crystal & symmetry & functional & remark & magnetic moment per formula unit [μB] \\
\hline
Ti₁₆In₆AgSe₃₂ & R3m, No. 160 & r2SCAN meta-GGA & the magnetic order is undecided & 3.00 \\
Au₂Ni₄MnMgN₂ & I4/mmm, No. 139 & r2SCAN meta-GGA & not the ground state & 3.65 \\
WRuO₅ & I4mm, No. 107 & LAK & another spin order may be lower & 1.77 \\
cobalt metastannate & R3̄, No. 148 & GGA-PBEsol & other calculations of this phase find no net moment & 3.00 \\
Cu₃Li₅S₄ & P3m1, No. 156 & r2SCANh & - & 0.00 \\
PdLi₂ & R3̄m, No. 166 & optB86b-vdW & - & 0.00 \\
TiGaO₃ & P2₁/c, No. 14 & r2SCAN+U & - & 0.00 \\
InMn₂Sr₅O₁₀ & I4/mmm, No. 139 & PBE+U & another spin order may be lower & 7.00 \\
Pd₃Cs₆C₄ & R3̄, No. 148 & r2SCAN meta-GGA & - & 0.00 \\
GdRb₃O₃ & Cmce, No. 64 & r2SCAN meta-GGA & - & 0.00 \\
AuAs₁₁S₁₂Br₁₂ & P1, No. 1 & HSE06+D3 & the magnetic order is undecided & 2.00 \\
uranium(V,VI) oxide & Cmmm, No. 65 & GGA-PBEsol & other calculations of this phase find no net moment & 2.00 \\
VSn₂Se₅Te & P3m1, No. 156 & rev-vdW-DF2 & another spin order may be lower & 1.24 \\
calcium metaborate & P6₃, No. 173 & r2SCAN meta-GGA & - & 0.00 \\
AuTa & P4/mmm, No. 123 & r2SCAN meta-GGA & - & 0.00 \\
strontium thiocyanate & C2/c, No. 15 & r2SCAN meta-GGA & - & 0.00 \\
Sn₃Ru₁₃ & Pm3̄m, No. 221 & DFT-LDA & another spin order may be lower & 4.77 \\
potassium strontium vanadate & P2₁2₁2₁, No. 19 & r2SCAN+rVV10 & - & 0.00 \\
VCo₂N₃ & Cmc2₁, No. 36 & r2SCAN meta-GGA & - & 0.00 \\
CoCuRbF₆ & C2/c, No. 15 & r2SCAN meta-GGA & - & 0.00 \\
Ga₃Fe₂Mn₄ & I4/mmm, No. 139 & r2SCAN meta-GGA & - & 4.60 \\
FeMnO₄ & Cmmm, No. 65 & r2SCAN meta-GGA & the magnetic order is undecided & 1.00 \\
ZnSrCl₄ & I4₁/a, No. 88 & rev-vdW-DF2 & - & 0.00 \\
Bi₅Sr₈As & I4̄, No. 82 & r2SCAN+rVV10 & - & 0.00 \\
AlAg₃Sb₂S₆ & R3̄, No. 148 & r2SCAN+rVV10 & - & 0.00 \\
Rh₁₄FeMg & P4/mmm, No. 123 & r2SCAN meta-GGA & - & 0.00 \\
CsLa3Te4 & R-3m & r2SCAN meta-GGA & - & 0.00 \\
Pd₂La₂O₅ & P4₂/m, No. 84 & HSE06 hybrid DFT & - & 0.00 \\
AlInCo₂O₆ & C2/m, No. 12 & r2SCAN+U & - & 0.00 \\
In₈Zn₄Se₁₅S & P1, No. 1 & r2SCAN meta-GGA & - & 0.00 \\
iron(II) dithionate & P1̄, No. 2 & r2SCAN+U & - & 0.00 \\
YbSrSi₂P₄ & C2, No. 5 & r2SCAN+rVV10 & - & 0.00 \\